Calculated properties

Crystal & Symmetry & Method & Result \\
\hline
Y$_2$CuPdO$_6$ & #14 & r²SCAN & effective density of states in the valence band at 300 K 7.4e+19 cm^-3; E(VB) − E(VB−1) in the spin channel of the valence-band maximum 0.00 eV; energy distance to the opposite-spin VBM 0.58 eV \\
Co$_2$Fe$_3$Cr(PO$_4$)$_6$ & #146 & r2SCAN+U & effective density of states in the valence band at 300 K 3.2e+20 cm^-3; E(VB) − E(VB−1) in the spin channel of the valence-band maximum 0.01 eV; energy distance to the opposite-spin VBM 0.16 eV \\
rhombohedral La$_2$NiMnO$_6$ & - & r2SCAN+U & effective density of states in the valence band at 300 K 9.7e+19 cm^-3; E(VB) − E(VB−1) in the spin channel of the valence-band maximum 0.02 eV; energy distance to the opposite-spin VBM 0.61 eV \\
Rb4NiSbCl12 & Cmmm & r2SCAN+U+rVV10 & effective density of states in the valence band at 300 K 2.4e+20 cm^-3; E(VB) − E(VB−1) in the spin channel of the valence-band maximum 0.16 eV; energy distance to the opposite-spin VBM 0.27 eV \\
Yb(NO$_3$)$_3$ & #14 & r2SCAN+rVV10 & effective density of states in the valence band at 300 K 8.8e+20 cm^-3; E(VB) − E(VB−1) in the spin channel of the valence-band maximum 0.01 eV \\
V$_4$OF$_{11}$ & #1 & r2SCAN+U & effective density of states in the valence band at 300 K 3.8e+20 cm^-3; E(VB) − E(VB−1) in the spin channel of the valence-band maximum 0.04 eV; energy distance to the opposite-spin VBM 2.94 eV \\
Sr$_5$Ca$_3$Mn$_3$Ti$_5$O$_{24}$ & #1 & r2SCAN+U & effective density of states in the valence band at 300 K 1.9e+20 cm^-3; E(VB) − E(VB−1) in the spin channel of the valence-band maximum 0.00 eV; energy distance to the opposite-spin VBM 0.03 eV \\